Simulation summary

Crystal  Functional  Lattice constant a [Å]  Lattice constant c [Å]  experiment
312 MAX phase Ti3GeC2  MS2  3.080  17.751  a = 3.07, c = 17.76 Å